Calculated properties

Calculations on InTa₂WSe₆ (space group P6̄) with r²SCAN yield a magnetic moment of 0.00 Bohr magnetons per atom.
With r2SCAN+rVV10, we obtain for K₂Np₂VS₆ (space group C2/m) a density of states effective mass for electrons of 11 m_e, an effective density of states at the conduction band edge at 300 K of 9.1e+20 per cm³, a spacing of the two lowest conduction bands in the spin channel of the CBM of 0.00 eV, a ΔE from CBM to opposite-spin CBM of 0.87 eV, an effective mass of holes of 9.0 m_e and a density-of-states mass md* for holes of 4.6 m_e.
With r²SCAN, we obtain for Mn₂Co₄SbAs (space group P4/mmm) a magnetic moment of 1.50 Bohr magnetons per atom.
Calculations on the (001) surface of Mg7NiO8 (space group P4/mmm) (ending in Mg2O2 over Mg2O2 and MgNiO2, from the bulk band edges) with HSE06 yield a surface ionization potential (IP) of 5.67 eV.